Calculated properties

PBE+D3 predicts that KYbW₂O₈ (C2/c, no. 15) has a spin moment per Yb atom of 0.85 μ_B.